DFT results

BrClISc (space group C2) by HSE06+D3 -> mean interatomic distance between iodine and its 2 nearest neighbouring atoms 2.870 Å, mean interatomic distance between bromine and its 2 nearest neighbouring atoms 2.656 Å